DFT results

ScTi3N4 (Cmmm)
functional: PET-OMat-S (machine-learned potential)
volume of the conventional unit cell: 160.2 Å³
number of formula units Z: 2
volume per atom: 10.01 Å³

NaAuC2 (P4/mmm)
functional: GGA-PBEsol
volume of the conventional unit cell: 71.60 Å³
number of atoms in the cell: 4

HfTa6Fe8Sb7 (R3)
functional: r2SCAN meta-GGA
volume of the conventional unit cell (hexagonal axes, Z = 3): 1117 Å³

Zr3CuGa5 (P-62m)
functional: r2SCAN meta-GGA
volume of the conventional unit cell: 153.5 Å³
number of formula units Z: 1

simple cubic arsenic
functional: r2SCAN meta-GGA
volume of the conventional unit cell: 19.82 Å³
number of atoms in the cell: 1
volume per atom: 19.82 Å³

CaYCu2Sn2 (P-3m1)
functional: r2SCAN+D3(BJ)
volume of the conventional unit cell: 131.4 Å³
number of atoms in the cell: 6

WNi3 (I4/mmm)
functional: HSE06 hybrid DFT
volume of the conventional unit cell (8 atoms): 91.92 Å³

CaFe2O4-type strontium yttrium oxide
functional: GGA-PBEsol
volume of the conventional unit cell (Z = 4): 400.6 Å³

Gd2Hf3O9 (P1)
functional: GGA-PBE
volume of the conventional unit cell (14 atoms): 179.1 Å³

PuBrF2 (Cmcm)
functional: r2SCAN+U
volume of the conventional unit cell: 305.1 Å³
number of formula units Z: 4
volume per atom: 19.07 Å³

InGa6ScN8 (P-42m)
functional: PET-MAD-S 1.6 (machine-learned potential)
volume of the conventional unit cell (16 atoms): 195.8 Å³
volume per atom: 12.24 Å³

La3CuO5 (P21/m)
functional: r2SCAN meta-GGA
volume of the conventional unit cell: 303.7 Å³
number of atoms in the cell: 18